## Li$_2$TcCl$_6$ [P-31m]
r2SCAN meta-GGA results
volume of the unit cell (Z = 1): 184.8 Å³

## MgCr$_2$V$_2$S$_8$ [Imm2]
r2SCAN meta-GGA results
cell volume: 488.5 Å³
number of atoms in the cell: 26
volume per atom: 18.79 Å³